DFT results

NaYW2O8 (space group I-4) / r²SCAN / unit-cell volume 302.8 Å³ / number of atoms in the cell 24
Ga4PSb3 (space group R3m) / PBEsol / unit-cell volume (hexagonal axes) 632.6 Å³ / number of formula units Z 3
Y5Co2Al (space group I4/mcm) / r²SCAN / unit-cell volume (Z = 4) 788.8 Å³
Rb4Na2Li2SrCa7I24 (space group P1) / r²SCAN+rVV10 / unit-cell volume 1716 Å³ / number of formula units Z 1
ZrIrP (space group P-62m) / r²SCAN / unit-cell volume 139.2 Å³ / number of formula units Z 3
Ag2ZnSiS4 (space group C2) / PBEsol / unit-cell volume 322.5 Å³ / number of formula units Z 2
Cu2CdO4 (space group I41/a) / r²SCAN / unit-cell volume 298.5 Å³ / number of atoms in the cell 28
BeInAlSe3S (space group P1) / mBEEF / unit-cell volume (Z = 1) 166.4 Å³
Zr2S4Br3Cl (space group P1) / HSE06+D3(BJ) / unit-cell volume (10 atoms) 244.5 Å³
C14 TiMn2 / PET-OMATPES (a learned potential that was trained on r²SCAN), at its own relaxed structure and not DFT's / unit-cell volume (12 atoms) 172.8 Å³
TaRu2Al5 (space group I4/mmm) / r²SCAN / unit-cell volume 237.0 Å³ / number of formula units Z 2 / volume per atom 14.81 Å³
BaSi8 (space group R-3m) / r²SCAN / unit-cell volume (hexagonal axes) 604.5 Å³ / number of formula units Z 3 / volume per atom 22.39 Å³
NbNi6Ge6 (space group P6/mmm) / HSE06 / unit-cell volume 167.4 Å³ / number of formula units Z 1
Sb2O3 (space group P42/nmc) / r²SCAN / unit-cell volume 334.8 Å³ / number of atoms in the cell 20
Ta4GaGeC2 (space group Amm2) / PET-OMAD-S (machine-learned potential) / unit-cell volume 223.6 Å³ / number of formula units Z 2
LiPO3 (space group R-3c) / PBEsol / unit-cell volume (hexagonal axes, 30 atoms) 318.1 Å³